First-principles data

r²SCAN+rVV10 predicts that tetragonal InTe (I4/mcm) has a mass per unit volume of 6.28 g/cm3, an E<sub>coh</sub> per atom of 2.95 eV/atom and a total DOS at the Fermi energy of 0.024 per eV per atom. As measured, it has a density of 6.29 g/cm³ (tetragonal).
r²SCAN+rVV10 gives cubic Li<sub>3</sub>CuCl<sub>4</sub> (Pm-3m, no. 221) a mass per unit volume of 2.88 g/cm3, an energy relative to the most stable decomposition products of 46 meV/atom and an E<sub>coh</sub> per atom of 3.49 eV/atom.
r²SCAN+U predicts that Ba2MnCl6 (Fm-3m) has a mass per unit volume of 3.85 g/cm3 and an energy relative to the most stable decomposition products of 79 meV/atom.
r²SCAN+rVV10 gives monoclinic Na<sub>5</sub>(CN<sub>2</sub>)<sub>2</sub>(N<sub>3</sub>) (Cm, no. 8) a mass per unit volume of 2.09 g/cm3, an energy relative to the most stable decomposition products of 63 meV/atom and an E<sub>coh</sub> per atom of 4.33 eV/atom.
r²SCAN gives trigonal La<sub>3</sub>PtAu<sub>2</sub>As<sub>3</sub> (P3m1, no. 156) a mass per unit volume of 8.66 g/cm3, an energy relative to the most stable decomposition products of 274 meV/atom, an E<sub>coh</sub> per atom of 4.70 eV/atom and a total DOS at the Fermi energy of 0.07 per eV per atom.
r²SCAN+rVV10 predicts that monoclinic CsAgHfTe<sub>3</sub> (P2<sub>1</sub>/m, no. 11) has a mass per unit volume of 6.59 g/cm3 and an E<sub>coh</sub> per atom of 3.96 eV/atom.
r²SCAN predicts that rhombohedral NaPbP (R3m, no. 160) has a mass per unit volume of 5.26 g/cm3.
r²SCAN gives Zr2CBi2 (P-3m1) a mass per unit volume of 8.76 g/cm3, an E<sub>coh</sub> per atom of 5.37 eV/atom and a total DOS at the Fermi energy of 0.33 per eV per atom.
r²SCAN gives rhombohedral Zr<sub>2</sub>Ni<sub>3</sub>Be<sub>14</sub> (R-3m, no. 166) a mass per unit volume of 4.28 g/cm3, an energy relative to the most stable decomposition products of 15 meV/atom, an E<sub>coh</sub> per atom of 4.46 eV/atom and a total DOS at the Fermi energy of 0.34 per eV per atom.
r²SCAN+U gives rhombohedral Mn<sub>2</sub>Fe<sub>5</sub>O<sub>12</sub> (R-3, no. 148) a mass per unit volume of 5.11 g/cm3 and a total DOS at the Fermi energy of 0.367 per eV per atom.
r²SCAN+rVV10 gives TlC6F (P3m1) a mass per unit volume of 4.67 g/cm3, an energy relative to the most stable decomposition products of 65 meV/atom and an E<sub>coh</sub> per atom of 6.59 eV/atom.
r²SCAN+rVV10 predicts that monoclinic Rb<sub>2</sub>Tl<sub>2</sub>GeO<sub>4</sub> (P2<sub>1</sub>/c, no. 14) has a mass per unit volume of 5.81 g/cm3, an energy relative to the most stable decomposition products of 43 meV/atom and an E<sub>coh</sub> per atom of 3.91 eV/atom.